First-principles data

Al<sub>2</sub>Te<sub>4</sub>Se (space group I4/m, tetragonal) by AFQMC => cohesive energy 3.080 eV/atom
ordered Sr<sub>0.5</sub>Ca<sub>0.5</sub>O (space group P4/mmm, tetragonal) by AFQMC => cohesive energy 5.310 eV/atom
TiV6Sn6 (space group P6/mmm) by r2SCAN meta-GGA => cohesive energy 4.18 eV/atom
Ba<sub>8</sub>PdAg<sub>2</sub> (space group C2/m, monoclinic) by r2SCAN meta-GGA => cohesive energy 2.57 eV/atom, density 4.21 g/cm³
SbTeI (space group P3m1, trigonal) by AFQMC => cohesive energy 2.450 eV/atom
Be<sub>2</sub>Am<sub>2</sub>GeO<sub>7</sub> (space group P-42<sub>1</sub>m, tetragonal) by r2SCAN meta-GGA => cohesive energy 5.83 eV/atom, density 8.17 g/cm³, formation energy with spin-orbit coupling -2.859 eV/atom
Sr<sub>2</sub>As (space group Fm-3m, cubic) by r2SCAN+rVV10 => cohesive energy 3.39 eV/atom, density 4.11 g/cm³
CeNiAs (space group P-6m2, hexagonal) by r2SCAN meta-GGA => cohesive energy 4.96 eV/atom, density 7.78 g/cm³
Cs<sub>2</sub>Np<sub>2</sub>ZrSe<sub>6</sub> (space group C2/m, monoclinic) by r2SCAN+rVV10 => cohesive energy 4.80 eV/atom, density 5.74 g/cm³, formation energy with spin-orbit coupling -1.706 eV/atom
Sr<sub>13</sub>Ca<sub>2</sub> (space group P-1, triclinic) by r2SCAN meta-GGA => cohesive energy 1.82 eV/atom, density 2.47 g/cm³
Ba2CaAu (space group P4mm) by r2SCAN meta-GGA => cohesive energy 2.78 eV/atom, density 5.11 g/cm³, formation energy with spin-orbit coupling -0.390 eV/atom